## WMoO6 (P4/mmm)
r²SCAN results
unit cell volume: 109.1 Å³
number of formula units Z: 1

## ordered SnS₀.₇₅Se₀.₂₅ (#65)
GGA-PBEsol results
unit cell volume: 389.1 Å³
number of atoms in the cell: 16
volume per atom: 24.32 Å³

## Sc₂CuLiSe₄ (#121)
PET-OMat-S (machine-learned potential) results
unit cell volume: 409.7 Å³
number of atoms in the cell: 16

## NiCoFeV (#47)
r²SCAN results
remark: doubtful
unit cell volume: 45.19 Å³
number of atoms in the cell: 4